Computed values

formula  symmetry  theory  remark  magnetic moment [μB per formula unit]
tetragonal Ni3Co3FeMn  P4mm, #99  WC  another spin order may be lower  12.41
monoclinic Pt2SrBaO6  P2_1/m, #11  DFT (r2SCAN)  -  0.00
tetragonal Ni7Zr4Si8  P-42m, #111  DFT (PBEsol)  -  0.00
monoclinic MnSnS3  P2_1/m, #11  DFT (PBEsol)  another spin order may be lower  2.68
monoclinic FeTe2O5Br  P2_1/c, #14  B3LYP  -  0.00
ZnIn5Zr2O12  R3  DFT (r2SCAN)  -  0.00
cubic Cu2Co  Fm-3m, #225  DFT (PBE)  another spin order may be lower  1.70
PuNi3-type Ni3Pr  -  DFT (r2SCAN)  4f moments left out; the magnetic order is undecided  0.53
trigonal IrNiCo10  P3m1, #156  DFT (r2SCAN)  another spin order may be lower  19.14
tetragonal Mn2ZrAs2  I4/mmm, #139  TPSS  another spin order may be lower  5.24
SrMg3In  Fm-3m  DFT (r2SCAN)  -  0.00
tetragonal Ni9Hf2Ge  P4/mmm, #123  DFT (PBEsol)  -  0.00
orthorhombic MnLi2OS  Imma, #74  DFT (r2SCAN)  -  0.00
trigonal YCaIO6  P-31c, #163  DFT (r2SCAN)  -  0.00
rhombohedral NiCo3Sb12  R-3, #148  DFT (r2SCAN)  -  0.73
rhombohedral TaTi4P5  R-3m, #166  DFT (r2SCAN)  -  0.00